Calculated properties

CaCuSn2 (space group Cmcm) by r2SCAN meta-GGA → plasma frequency 4.85 eV, rms Fermi velocity 9.04 ×10⁵ m/s, resistivity times mean free path 19.7 ×10⁻¹⁶ Ω m², lowest plasma frequency 2.40 eV, highest plasma frequency 5.80 eV, resistivity times mean free path along best axis 13.9 ×10⁻¹⁶ Ω m²
Ag$_{2}$MgTiSe$_{4}$ (space group I$\bar{4}$, No. 82), holes by HSE06 + SOC → Seebeck coefficient at 900 K (doping 1e+18 per cm³) 765 μV/K, Seebeck coefficient at 900 K (doping 1e+19 per cm³) 567 μV/K, Seebeck coefficient at 900 K (doping 1e+20 per cm³) 370 μV/K, Seebeck coefficient at 900 K (doping 1e+21 per cm³) 180 μV/K
BaMo$_{3}$O$_{10}$ (space group P2$_{1}$/c, No. 14), Mn$_{Mo}$, site multiplicity 4, Wyckoff letter e, coordinates 0.35 0.63 0.41 by r2SCAN with HSE06 band edges (remark: further charges may be stable) → unpaired electrons (charge +1) 0.00, unpaired electrons (charge 0) 1, unpaired electrons (charge -1) 2, unpaired electrons (charge -2) 3
Pd$_{2}$AgSb (space group Fm$\bar{3}$m, No. 225) by DFT (PBEsol) → elastic constant C44 53.95 GPa, Drude plasma energy (mean over directions) 6.188 eV, resistivity times mean free path, ρλ (mean over directions) 10.92 10⁻¹⁶ Ω m², Poisson's ratio (Hill average) 0.419
Mg$_{4}$Ag$_{2}$Ga (space group R$\bar{3}$m, No. 166) by r2SCAN meta-GGA → field gradient Vzz (Ga) 1.95 ×10²¹ V/m², field gradient's asymmetry (Ga) 0.00, quadrupole coupling size (Ga) 8.07 MHz, highest NQR line (Ga) 4.03 MHz
CaCoC$_{2}$ (space group Cc, No. 9) by HSE06 hybrid DFT → calculated band gap 0.6 eV
helvite (Be$_{3}$Mn$_{4}$Si$_{3}$O$_{12}$S) by r2SCAN meta-GGA → isotropic shear modulus 46.4 GPa, isotropic Young's modulus 124 GPa, isotropic Poisson's ratio 0.331, elastic constant C11 171 GPa, elastic constant C12 97.9 GPa, elastic constant C13 97.9 GPa
PrPmIn2Te4 (space group P2/m) by r2SCAN+rVV10 → states at Fermi level with spin-orbit coupling 0.03 per eV per atom
ScNb4Cu (space group P4/mmm) by PET-MAD-S 1.6 (machine-learned potential) → lowest optical phonon at the zone centre (negative if imaginary) -37.93 cm⁻¹
Ba(NH3)2(BH4)2 (space group Pnc2) by r2SCAN+rVV10 → gap slope with pressure -30.7 meV/GPa, calculated gap slope with log volume 0.51 eV, calculated least direct gap slope with log volume 0.51 eV, hydrostatic bulk modulus 16.4 GPa
beta-NaFeO2-type LiGaS$_{2}$ by r2SCAN's bands fitted to HSE06's (with spin-orbit coupling) → band gap of the bands used, in HSE06 with spin-orbit coupling 4.28 eV
Ti$_{2}$AuAg (space group I4/mmm, No. 139) by SCAN+rVV10 (remark: doubtful: it includes the strain energy of another functional's geometry) → formation energy -0.3 eV per atom
V$_{2}$Te (space group P4/nmm, No. 129), N$_{Te}$, 1-in-8 replacement by r2SCAN+D3(BJ) → lattice constant a 3.143 Å, lattice constant c 10.57 Å, mean distance from the doped site to its 9 nearest neighbours 2.641 Å, change in volume per atom -2.344 %
wurtzite MgTe (space group P6$_{3}$mc, No. 186), Re$_{Mg}$, 1-in-24 replacement by DFT (PBEsol) → net spin moment of the cell 5 μB, largest spin moment on one atom 3.097 μB
NbMnIr$_{2}$ (space group P4/mmm, No. 123) by r2SCAN meta-GGA → colour CIELAB (L*) 81, colour CIELAB (a*) -1, colour CIELAB (b*) -1, colour CIELAB (C*) 1
Sr$_{2}$PbSnO$_{6}$ (space group P2$_{1}$/c, No. 14), 8 GPa by HSE06 hybrid DFT → calculated smallest direct gap 2.776 eV
Ba$_{2}$MgAu$_{3}$In$_{4}$ (space group P$\bar{4}$m2, No. 115) by r2SCAN meta-GGA → formation energy -0.6 eV per atom
Sc$_{6}$Co$_{2}$Si (space group Immm, No. 71) by r2SCAN meta-GGA → bulk modulus 86 GPa
VCrMnGa (space group F$\bar{4}$3m, No. 216) by r2SCAN meta-GGA → elastic constant (C11) 231 GPa, elastic constant (C12) 81.3 GPa, elastic constant (C44) 129 GPa
La2Mg15Zn2 (space group R-3m) by r2SCAN meta-GGA → quadrupole coupling size (Zn) 5.90 MHz, highest NQR line (Zn) 1.77 MHz
NbAu (space group Cmme, No. 67) by r2SCAN meta-GGA → resistivity times mean free path along worst axis 13.7 ×10⁻¹⁶ Ω m²
LaMgAl$_{4}$ (space group P6/mmm, No. 191) by r2SCAN meta-GGA → electrons per atom (filled shells, La 5d) 2.5, band centre from the Fermi level (filled shells, La 5d) -1.93 eV, electrons per atom (filled shells, La 4f) 0.1, band centre from the Fermi level (filled shells, La 4f) -1.40 eV, electrons per atom (filled shells, Al 3p) 2.3, band centre from the Fermi level (filled shells, Al 3p) -2.92 eV
PdSiSe3 (space group C2/m) by r2SCAN+rVV10 → elastic constant (C46) 3.0 GPa
Sr$_{4}$HfO$_{6}$(02$\bar{2}$1) slab (space group R$\bar{3}$c, No. 167), top layer O, then Sr$_{2}$O (out of Sr$_{2}$O$_{2}$) and O, from the bulk band edges by r2SCAN meta-GGA → surface ionization energy 4.6 eV